First-principles data

- Pd2NiSi6 in #164: rSCAN conventional cell volume (9 atoms) 135.2 Å³
- Rh3CuAl2 in #123: HSE06 conventional cell volume 78.00 Å³, number of formula units Z 1
- Mg4IBr7 in #8: PET-OMAD-S (machine-learned potential) conventional cell volume 641.8 Å³, number of atoms in the cell 24
- Ta2TiC3 in #71: PBE conventional cell volume 130.9 Å³, number of atoms in the cell 12, volume per atom 10.91 Å³
- Ba2TaSnO6 in #225: PBEsol conventional cell volume 596.8 Å³, number of formula units Z 4, volume per atom 14.92 Å³
- rocksalt InP: PBE conventional cell volume (Z = 4) 171.2 Å³, volume per atom 21.41 Å³
- ZrB12 in Fm-3m: r2SCAN0 conventional cell volume 399.4 Å³, number of formula units Z 4, volume per atom 7.680 Å³
- Ti5Cu in #123: r2SCAN+SOC conventional cell volume 97.64 Å³, number of atoms in the cell 6
- RbCrCl2 in #123: r2SCAN conventional cell volume 132.3 Å³, number of formula units Z 1
- Cs2Al2P2S in C2/m: PBEsol conventional cell volume 380.6 Å³, number of formula units Z 2
- C2H5BrN6PbS in #14: r2SCAN+rVV10 conventional cell volume (64 atoms) 805.1 Å³, volume per atom 12.58 Å³
- Cu3Au-type Ni3In: OFR2 conventional cell volume (4 atoms) 50.02 Å³
- Ta3IrB6 in #25: PBE conventional cell volume (Z = 2) 197.0 Å³
- Na2LiCeBr6 in #14: r2SCAN+U conventional cell volume (Z = 2) 584.6 Å³, volume per atom 29.23 Å³
- AgGaP2SeS5 in #1: PET-MAD-S 1.6+D3(BJ) (machine-learned potential) conventional cell volume (Z = 1) 208.5 Å³
- BaCaTc2O6 in P-62c: r2SCAN conventional cell volume 262.4 Å³, number of formula units Z 2
- Pd7Ge in #225: GFN1-xTB (tight binding) conventional cell volume 491.0 Å³, number of formula units Z 4
- CsKH2Br4 in #97: HSE06 conventional cell volume (16 atoms) 528.2 Å³, volume per atom 33.01 Å³
- PbSiO3 in P2/c: r2SCAN conventional cell volume 898.2 Å³, number of atoms in the cell 60
- NbTe2Br2 in P-1: HSE06+D3(BJ) conventional cell volume (10 atoms) 272.5 Å³
- TiV2NbO8 in #47: SevenNet-l3i5 (machine-learned potential) conventional cell volume (12 atoms) 132.7 Å³
- Mn2BiCl in P4mm: vdW-DF-cx conventional cell volume 89.98 Å³, number of formula units Z 1, volume per atom 22.49 Å³
- PbGe4S2Te3 in Cm: PBEsol conventional cell volume 491.7 Å³, number of formula units Z 2, volume per atom 24.58 Å³
- Lu5YPd4 in P4/mmm: r2SCAN conventional cell volume (10 atoms) 223.6 Å³, volume per atom 22.36 Å³